{"formula": "In₂VF₄", "sg": "Pbam, orthorhombic", "xc": "r2SCAN+U", "remark": "without LO-TO splitting", "top zone-centre optical mode [cm-1]": 401}
{"formula": "AgAl₃As₂Te₂", "sg": "P-4m2, tetragonal", "xc": "PET-OMAD-S (machine-learned potential)", "bulk modulus K [GPa]": 57}
{"formula": "ordered MgIn₀.₂Ga₀.₈", "sg": "P4/mmm, tetragonal", "xc": "r²SCAN", "hyperbolic window width [eV]": 0.00, "average interband dielectric loss factor ε″ over the 800–2500 nm band": 26}
{"formula": "CrCo₃Ni₂", "sg": "C2/m, monoclinic", "xc": "r²SCAN", "Cr-3d N(EF) per eV per Cr atom": 0.59, "Co-3d N(EF) per eV per Co atom": 0.80, "Ni-3d N(EF) per eV per Ni atom": 0.45}
{"formula": "Ba3SeS2", "sg": "Immm", "case": "electrons", "xc": "r2SCAN + SOC", "max. power factor/τ (T = 300 K) [×10¹⁰ W/(m K² s)]": 11, "max. power factor/τ (T = 600 K) [×10¹⁰ W/(m K² s)]": 28, "max. power factor/τ (T = 900 K) [×10¹⁰ W/(m K² s)]": 50}
{"formula": "Sr₄BiSbO", "sg": "Cmcm, orthorhombic", "xc": "r2SCAN+rVV10", "valence-band separation Ev1 − Ev2 [eV]": 0.00}
{"formula": "BaSi₆N₈", "sg": "Imm2, orthorhombic", "xc": "r²SCAN", "electron Fröhlich parameter αe": 2.36, "polaron binding energy for electrons [meV]": 154, "electron-polaron mass m_pol [m₀]": 1.9, "αh": 3.04, "polaron binding energy Ep (holes) [meV]": 201, "hole polaron effective mass [m₀]": 4.0}
{"formula": "Rb2Cu2GeCl6", "sg": "C2/m", "xc": "r2SCAN+rVV10", "formation energy [eV atom⁻¹]": -1.31}
{"formula": "ordered Hg₀.₂₅Zn₀.₇₅S", "sg": "Cm, monoclinic", "case": "pressure: 2 GPa", "xc": "r2SCAN+D3(BJ)-ATM", "average volume per atom [A^3/atom]": 20.3}
{"formula": "Sr₃VO₆", "sg": "Cm, monoclinic", "xc": "HSE06", "average volume per atom [A^3/atom]": 16.8}
{"formula": "BaCu(PO₄)Cl", "sg": "P2₁2₁2₁, orthorhombic", "xc": "r2SCAN+U", "average QTAIM atomic volume of Ba [Å³]": 23.6, "average QTAIM atomic volume of Cu [Å³]": 10.8, "average QTAIM atomic volume of P [Å³]": 2.8, "average QTAIM atomic volume of O [Å³]": 14.6, "average QTAIM atomic volume of Cl [Å³]": 29.4}
{"formula": "Rb₅SrNbP₄", "sg": "Cc, monoclinic", "xc": "r2SCAN+rVV10 shifted to the HSE06 gap", "refractive index n along [010] at λ = 589 nm": 2.88, "index of refraction at 45° to the a-axis for a wavelength of 589 nm": 2.95, "refractive index n for 589 nm light polarised at 41° to the c axis": 3.01}
{"formula": "thenardite-type cadmium orthosilicate", "xc": "r²SCAN", "total (electronic + ionic) dielectric constant": 10.8}
{"formula": "La₂Pt₄Al₅", "sg": "Fmmm, orthorhombic", "xc": "r²SCAN", "ρλ product along the least favorable axis [×10⁻¹⁶ Ω m²]": 31.3}
{"formula": "Y₆PdBi₂", "sg": "P31m, trigonal", "case": "neutral Bi self-interstitial (Biᵢ), relative to the pure elements, supercell of 27 atoms", "xc": "PET-OMat-S (machine-learned potential)", "remark": "doubtful: a label or description may not fit the structure that was computed", "formation energy [eV]": 0.35}
{"formula": "lanthanum copper oxysulfide", "sg": "P4/nmm, tetragonal", "xc": "HSE06", "formation energy [eV atom⁻¹]": -2.22}
{"formula": "C₁₀H₈ClN₃O₂Zn", "sg": "P-1, triclinic", "xc": "r2SCAN+rVV10 shifted to the HSE06 gap", "energy at which direct absorption first reaches 1 per micrometre [eV]": 3.84, "theoretical energy difference ΔE (absorption onset minus band gap) [eV]": 0.01, "energy at which direct absorption first reaches 10 per micrometre [eV]": 3.85, "direct absorption coefficient at 589 nm [per μm]": 0.00, "maximum theoretical PV efficiency for a 0.5-micrometer-thick absorber (direct absorption only) [%]": 0.2}
{"formula": "Mn₃Pt₁₂Sn", "sg": "P4/mmm, tetragonal", "xc": "r²SCAN", "formation energy [eV atom⁻¹]": -0.48}
{"formula": "La₆IrIn₃", "sg": "Pnnm, orthorhombic", "xc": "r²SCAN", "In 5s orbital occupancy per atom": 1.2, "normalized first moment of the occupied In 5s projected density of states about EF [eV]": -5.20, "In 5p orbital occupancy per atom": 2.1, "normalized first moment of the occupied In 5p projected density of states about EF [eV]": -1.17}
{"formula": "KAlAs₂O₇", "sg": "P-1, triclinic", "case": "calculated at 300 K", "xc": "r²SCAN", "lattice thermal conductivity κL [W/m·K]": 2.1, "isotope-pure lattice thermal conductivity (LTC) [W/m·K]": 2.1, "polycrystalline lattice thermal conductivity (100 nm grain size) [W/m·K]": 1.9, "lattice thermal diffusivity [mm²/s]": 0.94, "CV/V [MJ/(m³ K)]": 2.20, "mode-heat-capacity-weighted average anharmonic linewidth as a percentage of frequency": 2.9}
{"formula": "La₄FeOS₆", "sg": "Cm, monoclinic", "xc": "r²SCAN", "average volume per atom [A^3/atom]": 22.8}
{"formula": "Ni₂ScAsO₆", "sg": "R3, rhombohedral", "xc": "r2SCAN+U", "VB effective density of states at room temperature [cm^-3]": 8.7e+20, "energy separation to the next valence band of the same spin [eV]": 0.00, "energy distance to the opposite-spin VBM [eV]": 0.09}
{"formula": "Rb₂OsO₄", "sg": "I-42m, tetragonal", "xc": "GGA-PBEsol", "average electron effective mass [m₀]": 2.94}
{"formula": "Na₂Sn(C₂O₄)₂", "sg": "C2/c, monoclinic", "case": "n-type carriers", "xc": "HSE06 + SOC", "max. power factor/τ (T = 300 K) [×10¹⁰ W/(m K² s)]": 7.7, "max. power factor/τ (T = 600 K) [×10¹⁰ W/(m K² s)]": 10, "max. power factor/τ (T = 900 K) [×10¹⁰ W/(m K² s)]": 11}